- Mg2CrRh9 in P4/mmm: r2SCAN+SOC magneto-crystalline anisotropy energy density K_MCA 0.12 MJ/m³, magnetic anisotropy energy (MAE) 0.12 meV per magnetic atom
- MnIrAl2 in I4/mmm: r2SCAN+SOC magneto-crystalline anisotropy energy density K_MCA -12.0 MJ/m³, magnetic anisotropy energy (MAE) -4.1 meV per magnetic atom
- Cr3AlB4 in Pmmm: r2SCAN+SOC magneto-crystalline anisotropy energy density K_MCA 0.079 MJ/m³, magnetic anisotropy energy (MAE) 0.012 meV per magnetic atom
- Zr3MnFe8 in R3m: r2SCAN+SOC magneto-crystalline anisotropy energy density K_MCA -0.097 MJ/m³, magnetic anisotropy energy (MAE) -0.012 meV per magnetic atom, spin-only saturation magnetization μ₀M_s 1.28 T